compound & space group & theory & result \\
\hline
Fe$_2$PdSn & P3m1, no. 156 & r2SCAN & unit cell volume (24 atoms) 382.1 Å³; volume per atom 15.92 Å³ \\
La2ThSnTe3 & Cc & r²SCAN+rVV10 & unit cell volume (28 atoms) 881.7 Å³; volume per atom 31.49 Å³ \\